At the HSE06 level, orthorhombic BaSrSi (Pnma) shows a unit-cell volume of 434.0 Å³, a number of atoms in the cell of 12 and a volume per atom of 36.17 Å³.

According to PBE, orthorhombic Pb3SnF10 (Pmmm) has a unit-cell volume (Z = 1) of 203.6 Å³.

At the r²SCAN level, orthorhombic Ti6WB2 (Cmmm) shows a unit-cell volume (18 atoms) of 254.3 Å³ and a volume per atom of 14.13 Å³.

According to r²SCAN, rhombohedral CuCoTe6 (R-3) has a unit cell volume (hexagonal axes) of 594.0 Å³ and a number of atoms in the cell of 24.

At the BLYP level, atokite (Pd3Sn) shows a cell volume V (Z = 1) of 70.36 Å³.

At the PBEsol level, Ca9Nb7O24 (R-3) shows a volume of the conventional unit cell (hexagonal axes) of 1487 Å³ and a number of formula units Z of 3.

According to r²SCAN+rVV10, tetragonal KLiIn2Br8 (I-4m2) has a volume of the conventional unit cell of 869.0 Å³, a number of formula units Z of 2 and a volume per atom of 36.21 Å³.

According to r²SCAN+rVV10, tetragonal Mn4Al5Si3 (P4mm) has a cell volume of 148.2 Å³ and a number of formula units Z of 1.

According to HSE06, triclinic Zn2SiGeP3Sb (P1) has a conventional cell volume of 171.8 Å³ and a number of atoms in the cell of 8.

According to PBEsol+U, CdMg4SSe4 (Imm2) has a volume of the conventional unit cell of 516.6 Å³ and a number of formula units Z of 2.

According to revPBE, Cd2SeTe (P-4m2) has a unit-cell volume of 134.6 Å³ and a number of formula units Z of 1.

At the PET-OMat-S (machine-learned potential) level, rhombohedral LaBi2RuO6 (R3) shows a unit cell volume (hexagonal axes, 30 atoms) of 461.3 Å³.

At the PBEsol level, rhombohedral HfZrN2 (R-3m) shows a unit cell volume (hexagonal axes) of 139.2 Å³ and a number of formula units Z of 3.

At the r²SCAN level, orthorhombic LuRu2BP (Cmcm) shows a cell volume (20 atoms) of 291.8 Å³.

At the HSE06 level, trigonal K2SrMnV2O8 (P-3m1) shows a volume of the conventional unit cell of 202.4 Å³, a number of formula units Z of 1 and a volume per atom of 14.46 Å³.

At the rev-vdW-DF2 level, triclinic PtTa2Te6 (P-1) (remark: doubtful: it relaxed to a cell whose proportions differ from the given one's by over 8%) shows a unit cell volume of 243.7 Å³ and a number of atoms in the cell of 9.